Q: What does HSE06 + spin-orbit coupling give for electrons in Ba5BiSbO2 (P4/mmm)?
A: The highest power factor normalised by the relaxation time at 300 K is 2.5 ×10¹⁰ W/(m K² s), the highest power factor normalised by the relaxation time at 600 K is 6.7 ×10¹⁰ W/(m K² s) and the highest power factor normalised by the relaxation time at 900 K is 12 ×10¹⁰ W/(m K² s).

Q: What does r²SCAN+rVV10 give for cubic Mo(111) on hexagonal WC(10-11), coincidence cell 2?
A: The W_sep is 5.35 J/m², the shortest film–substrate distance is 2.08 Å and the contact potential is -0.241 eV.

Task: estimate the r²SCAN+rVV10 with HSE06 band edges result for a rhombohedral MoS2(0001)/cubic SrTiO3(100) stack.
Answer: valence band discontinuity ΔEv (positive if higher in MoS2) 1.16 eV and conduction band discontinuity ΔEc (positive if higher in MoS2) -0.765 eV

Q: What does r²SCAN+rVV10 give for S8O (Pca21)?
A: The bulk modulus K is 11 GPa.